DFT results

Calculations on tin substituting for arsenic (Sn_As) in RbGe3As3 (Pnma, no. 62) (Wyckoff site 4c, atomic coordinates 0.04, 0.25, 0.87) with r2SCAN+rVV10 with HSE06 band edges yield a (0/-1) defect level above the top of the valence band of 0.06 eV and a (0/-1) defect level below the bottom of the conduction band of 1.16 eV.

With DFT-r2SCAN, we obtain for MgZnO2 (P4/nmm) a lattice constant a of 2.999 Å, a unit cell dimension c of 8.474 Å, a D_calc of 5.303 g/cc, a mean distance to the closest neighbouring atom of 2.101 Å, a minimum first-shell distance around O of 2.094 Å and a distance from oxygen to the furthest atom in its first coordination sphere of 2.144 Å.

With DFT-r2SCAN, we obtain for RbKPdH2 (I4mm, no. 107) a magnitude of C_Q(K) of 3.23 MHz and a highest zero-field quadrupole resonance frequency of the K nuclei of 1.61 MHz.

With r2SCAN+rVV10, we obtain for C9H14ClNO4S2 (P-1, no. 2) a conduction-band effective mass along a of 1.5 m₀ and an electron effective mass at 11° from the b axis of 8.9 m₀.

With DFT-r2SCAN, we obtain for MnNiSi (Pnma) a C44 of 113 GPa, a C55 of 89.7 GPa and a C66 of 122 GPa.

Calculations on RaCo2F6 (P-31m, no. 162) with r2SCAN+U yield an E_above_hull of 37 meV per atom, a D_calc of 5.16 g/cc and a formation energy with SOC of -2.921 eV per atom.

Calculations on a thulium dopant on a potassium site in K3AlAs2 (P-1) (lattice site 2i, frac. coords [0.46, 0.42, 0.31]) with r2SCAN+rVV10 with HSE06 band edges (remark: further charges may be stable) yield an unpaired electron count excluding 4f shells at charge +2 of 0.00, an unpaired electron count excluding 4f shells at charge +1 of 1 and an unpaired electron count excluding 4f shells at charge 0 of 0.00.

With DFT-r2SCAN, we obtain for Heusler MgNi2In (Fm-3m) a density of states at the Fermi energy of 0.57 per eV per atom.